With r²SCAN, we obtain for Ca2Ir2In (C2/c) an ε_2^inter(0.5 eV) of 31, an ε_2^inter(0.75 eV) of 24, an ε_2^inter(1 eV) of 22, an ε_2^inter(1.25 eV) of 20, an ε_2^inter(1.5 eV) of 18 and an ε_2^inter(2 eV) of 16.
Calculations on Mo2MnGaN (P4/mmm) with r²SCAN yield an ε_2^inter(0.5 eV) of 51, an ε_2^inter(0.75 eV) of 37, an ε_2^inter(1 eV) of 31, an ε_2^inter(1.25 eV) of 38, an ε_2^inter(1.5 eV) of 31 and an ε_2^inter(2 eV) of 20.
With r²SCAN, we obtain for Sc3SbPO (P21/m) an ε_2^inter(0.5 eV) of 22, an ε_2^inter(0.75 eV) of 13, an ε_2^inter(1 eV) of 7.8, an ε_2^inter(1.25 eV) of 5.4, an ε_2^inter(1.5 eV) of 5.5 and an ε_2^inter(2 eV) of 7.5.
Calculations on SrNbV2O8 (P-3m1) with r2SCAN+U yield an ε_2^inter(3 eV) of 0.54 and an ε_2^inter(5 eV) of 5.7.
With r²SCAN, we obtain for Y2MgNi (P4/mmm) an ε_2^inter(0.5 eV) of 60, an ε_2^inter(0.75 eV) of 45, an ε_2^inter(1 eV) of 27, an ε_2^inter(1.25 eV) of 18, an ε_2^inter(1.5 eV) of 14 and an ε_2^inter(2 eV) of 15.
Calculations on TiNi2Cu (I4/mmm) with r²SCAN yield an ε_2^inter(3 eV) of 24 and an ε_2^inter(5 eV) of 8.4.
With r2SCAN+rVV10, we obtain for LaYBiTe (R3m) an ε_2^inter(3 eV) of 9.1 and an ε_2^inter(5 eV) of 9.0.
With r²SCAN, we obtain for Ca2Rh5AlP2 (P4/mbm) an ε_2^inter(0.5 eV) of 36, an ε_2^inter(0.75 eV) of 30, an ε_2^inter(1 eV) of 31, an ε_2^inter(1.25 eV) of 24, an ε_2^inter(1.5 eV) of 21 and an ε_2^inter(2 eV) of 16.